compound & space group & functional & plasma frequency [eV] & rms Fermi velocity [×10⁵ m/s] & resistivity times mean free path [×10⁻¹⁶ Ω m²] & lowest plasma frequency [eV] & highest plasma frequency [eV] & resistivity times mean free path along best axis [×10⁻¹⁶ Ω m²] & lab value \\
\hline
AgScSbS₄ & No. 74 & r²SCAN & 2.28 & 3.86 & 38.0 & 1.82 & 2.68 & 30.9 & - \\
BaTeSe & No. 44 & r2SCAN+rVV10 & 3.55 & 9.77 & 46.6 & 0.23 & 5.87 & 20.1 & - \\
TmAuIn & No. 189 & r²SCAN & 3.56 & 6.02 & 24.6 & 1.83 & 5.60 & 10.7 & - \\
C40 TaSi₂ & - & r²SCAN & 3.65 & 4.91 & 19.7 & 3.34 & 4.20 & 19.5 & plasma energy 2.6 eV (optical) \\
La₂Ir₃AgAs₄ & No. 115 & r²SCAN & 3.59 & 4.48 & 19.4 & 2.74 & 3.94 & 15.8 & - \\
Ba2Pd4Ge3Bi & P-4m2 & r²SCAN & 3.92 & 4.95 & 18.5 & 2.49 & 4.46 & 14.3 & - \\
Zr₂MnFe & No. 123 & r²SCAN & 5.69 & 4.34 & 7.25 & 5.58 & 5.91 & 6.28 & - \\
Ti₄Zn₅ & No. 139 & r²SCAN & 2.36 & 2.88 & 28.1 & 2.01 & 2.93 & 20.0 & - \\
Ca₂In₆Ga & No. 65 & r²SCAN & 5.57 & 8.41 & 13.9 & 5.05 & 6.44 & 10.6 & - \\
Cu₃NbO₄ & No. 121 & r²SCAN & 0.36 & 1.48 & 726 & 0.34 & 0.40 & 537 & - \\
ψ-Au₃In₂ & - & r²SCAN & 6.88 & 12.1 & 12.8 & 6.25 & 7.17 & 11.8 & - \\
DyCuGe & No. 186 & r²SCAN & 2.18 & 4.75 & 53.9 & 1.38 & 2.49 & 42.8 & - \\
MgNi4Si6 & I-42m & r²SCAN & 4.27 & 5.41 & 15.6 & 3.11 & 4.75 & 12.7 & - \\
YRhBi₂ & No. 139 & r2SCAN+rVV10 & 4.20 & 5.47 & 17.7 & 3.29 & 4.59 & 15.1 & - \\
Ca₂Zn₅Si₃ & No. 99 & r²SCAN & 4.26 & 7.55 & 21.6 & 2.20 & 4.99 & 16.3 & - \\
Ni2AgGa2 & P4/mbm & r²SCAN & 4.78 & 5.13 & 12.4 & 4.42 & 5.42 & 8.49 & - \\